## CaZn3O4 [Amm2], electrons
HSE06 + SOC results
Seebeck coefficient at 300 K (doping 1e+18 per cm³): -333 μV/K
Seebeck coefficient at 300 K (doping 1e+19 per cm³): -152 μV/K
Seebeck coefficient at 300 K (doping 1e+20 per cm³): -41 μV/K

## Pt1 S2 Sn1 Te2 [P3m1, trigonal]
optPBE-vdW results
density of states within about 0.2 eV of the Fermi level: 0.327 states/eV per atom
shear modulus (Hill average): 10.94 GPa
Young's modulus (Hill average): 29.02 GPa
elastic constant C11: 76.93 GPa
elastic constant C12: 41.81 GPa
elastic constant C13: 20.15 GPa

## Mn3 Sn1(110) surface [Pm3̄m, cubic]
r²SCAN results
work function: 3.87 eV

## Ca2 Ga1 Sn2 [C2/m, monoclinic]
r²SCAN results
states at Fermi level with spin-orbit coupling: 0.35 per eV per atom

## B3 Cl1 Eu5 O9 [C222₁, orthorhombic]
r²SCAN results
electron density of states mass: 0.46 m_e
effective density of conduction states at 300 K: 7.7e+18 per cm³
distance to the next conduction band of its spin: 0.60 eV
distance to the conduction bottom of the other spin: 0.31 eV
hole density of states mass: 34 m_e
effective density of valence states at 300 K: 5e+21 per cm³

## Ni2In-type CaF2 [P63/mmc], holes
HSE06 + SOC results
Seebeck coefficient at 300 K (doping 1e+18 per cm³): 662 μV/K
Seebeck coefficient at 300 K (doping 1e+19 per cm³): 465 μV/K
Seebeck coefficient at 300 K (doping 1e+20 per cm³): 272 μV/K
Seebeck coefficient at 300 K (doping 1e+21 per cm³): 116 μV/K

## Mg1 Rh1 Zr1 [P4/nmm, tetragonal]
r²SCAN results
mean Bader basin volume (Mg): 7.2 Å³
mean Bader basin volume (Zr): 16.3 Å³
mean Bader basin volume (Rh): 30.9 Å³

## Pa(110) [I4/mmm]/Ni₅Ge₃(001) [C2] interface
r2SCAN+rVV10 results
work of separation: 3.78 J/m²
shortest distance across: 2.59 Å
contact potential: -1.21 eV

## alpha-Si₃N₄, interstitial P atom (Pᵢ)
r2SCAN with HSE06 band edges results
remark: further charges may be stable
zero phonon line (hole capture at charge -1): 3.51 eV
relaxation energy (hole capture at charge -1): 1.15 eV
mean phonon energy (hole capture at charge -1): 64 meV
lower bound on the Huang Rhys factor (hole capture at charge -1): 18.0
classical barrier to nonradiative capture (hole capture at charge -1): 1.20 eV
emission peak if radiative (hole capture at charge -1): 2.35 eV

## GdInF6 [Fm-3m]
r²SCAN results
magnetisation: 0.52 T

## Ba1 O8 P2 Sr2 [R3m, rhombohedral]
HSE06 results
calculated band gap: 7.32 eV

## Ru₂Si(001) [Pnma]/InSe(0001) [P6₃/mmc] interface
r2SCAN+rVV10 results
remark: this method failed a lab check: work of separation
work of separation: 0.93 J/m²

## B4 Ir5 Y2 [Fmmm, orthorhombic]
r²SCAN results
mean Bader basin volume (Y): 14.2 Å³
mean Bader basin volume (Ir): 18.4 Å³
mean Bader basin volume (B): 7.8 Å³

## Ag3ZrF8 [Pm-3m]
r²SCAN results
colour CIELAB (L*): 33
colour CIELAB (a*): -1
colour CIELAB (b*): -6
colour CIELAB (C*): 6

## C2 Cr1 Nb1 [Pmm2, orthorhombic]
GGA-PBEsol results
transverse speed of sound in a polycrystal: 4.266 km/s
elastic Debye temperature: 665.5 K

## CdMg2S2Se [R3m], at 2 GPa
r²SCAN results
remark: without LO-TO splitting
top optical phonon: 358 cm⁻¹

## Co1 Nb1 Pt1 Rh1 [Pmmm, orthorhombic]
r²SCAN results
remark: metallic, and in good metals electrons carry most of the heat
bulk over shear modulus: 1.87
longitudinal sound speed: 5.65 km/s
transverse sound speed: 3.15 km/s
mean sound speed: 3.51 km/s
Debye temperature: 432 K
minimum lattice thermal conductivity: 1.1 W/(m K)

## Cl6 Fr2 Ga1 Tl1 [Fm3̄m, cubic]
HSE06 results
calculated least direct gap: 4.02 eV
calculated band gap with spin-orbit coupling: 3.20 eV
calculated least direct gap with spin-orbit coupling: 3.92 eV

## Co1 Fe1 Ni1 Pt1 [Pmmm, orthorhombic]
GGA-PBEsol results
density of states within about 0.2 eV of the Fermi level: 0.741 states/eV per atom
mean Fermi velocity: 3.344 10⁵ m/s
spin polarisation near the Fermi level: -40.66 %
largest spin moment on one atom: 2.844 μB
magnetocrystalline anisotropy (positive for an easy axis): 0.571 meV/atom
magnetocrystalline anisotropy per volume (positive for an easy axis): 7.683 MJ/m³

## Bi₂O₂Se(112) [I4/mmm]/Ba₂HfS₄(110) [I4/mmm] interface
r2SCAN+rVV10 with HSE06 band edges results
valence offset (film less substrate): 0.15 eV

## BaCaZn3 [Cmcm]
r²SCAN results
states at the Fermi level: 0.80 per eV per atom

## Ag6 Ba1 Bi2 [P4/mmm, tetragonal]
r2SCAN+rVV10 results
absorption of a small sphere in water (400 to 700 nm): 15 μm²/μm³
absorption of a small sphere in water (700 to 1350 nm): 9.2 μm²/μm³

## TaNbZn4 [F-43m]
r²SCAN results
states at Fermi level with spin-orbit coupling: 0.38 per eV per atom
cohesive energy with spin-orbit coupling: 3.49 eV/atom

## CuSiO3 [Amm2]
r2SCAN+U+rVV10 results
energy of formation: -2.11 eV per atom